| Compound | Symmetry | Method | Remark | Result |
|---|---|---|---|---|
| zinc-blende ZnTe | - | PBE+D3 | - | volume of the conventional unit cell 236.5 Å³; number of atoms in the cell 8 |
| cubic Mg2Si | - | DFT-HSE06 | - | cell volume V 254.6 Å³; number of formula units Z 4 |
| PtGe2 | Pnnm | DFT-PBEsol | - | cell volume (Z = 2) 104.7 Å³ |
| K2PdO2 | Immm | DFT-r2SCAN | - | unit cell volume (10 atoms) 160.7 Å³; volume per atom 16.07 Å³ |
| Ge2BiSbTe5 | Cm | PET-MAD-S 1.6 (machine-learned potential) | - | volume of the unit cell 589.5 Å³; number of atoms in the cell 18; volume per atom 32.75 Å³ |
| La2CdSi | Pmmm | MACE-MPA-0 (machine-learned potential) | doubtful: it relaxed to a cell whose proportions differ from the given one's by over 8% | unit cell volume (4 atoms) 111.5 Å³; volume per atom 27.87 Å³ |
| MgSnSi2O6 | C2/c | DFT-r2SCAN | - | unit cell volume (Z = 4) 467.6 Å³ |
| PbAsO3Cl | P-3 | HSE06+D3 | - | unit-cell volume (12 atoms) 200.5 Å³; volume per atom 16.71 Å³ |
| Y3Mg3CuAgAu | P-6 | DFT-r2SCAN | - | conventional cell volume (9 atoms) 202.6 Å³ |
| LiYS2 | R-3m | DFT-PBEsol | - | unit cell volume (hexagonal axes) 235.2 Å³; number of atoms in the cell 12; volume per atom 19.60 Å³ |
| TeSO4 | Ima2 | DFT-r2SCAN | - | volume of the unit cell 361.3 Å³; number of formula units Z 4 |
| Cu3ScS3 | R-3 | DFT-r2SCAN | - | volume of the conventional unit cell (hexagonal axes, Z = 6) 681.2 Å³ |
| Ta2NbSi6 | C222 | DFT-PBEsol | - | volume of the unit cell 258.1 Å³; number of atoms in the cell 18 |
| MoWFe4Pt6 | I4/mmm | DFT-r2SCAN | - | cell volume (24 atoms) 344.9 Å³ |
| Co5Al3 | P3m1 | DFT (LDA) | - | cell volume V (8 atoms) 91.53 Å³; volume per atom 11.44 Å³ |
| Sn(PO4)F | Pnma | DFT-r2SCAN | - | unit cell volume 359.0 Å³; number of atoms in the cell 28; volume per atom 12.82 Å³ |
| SrScSb | I4/mmm | DFT-PBEsol | - | cell volume (Z = 4) 350.5 Å³ |
| BaCu6O4 | Pnna | r2SCAN+U | - | unit cell volume 667.0 Å³; number of atoms in the cell 44 |
| NaLiZnS2 | P3m1 | DFT-PBEsol | - | unit-cell volume (Z = 1) 89.74 Å³ |
| BiSbSTe2 | R3m | PET-OMat-S+D3(BJ) (machine-learned potential) | - | cell volume (hexagonal axes, 15 atoms) 448.0 Å³; volume per atom 29.86 Å³ |
| RuP2S2 | Cmce | DFT-r2SCAN | - | unit-cell volume 328.6 Å³; number of formula units Z 4 |
| Ba2LuBiAu2Te6 | C2/m | DFT-PBEsol | - | cell volume V 736.1 Å³; number of atoms in the cell 24 |
| Sc4Pt2CuZn | C2/m | DFT-PBEsol | - | cell volume V (16 atoms) 275.5 Å³; volume per atom 17.22 Å³ |
| c-BAs | - | DFT-PBEsol | - | unit-cell volume 108.4 Å³; number of formula units Z 4; volume per atom 13.55 Å³ |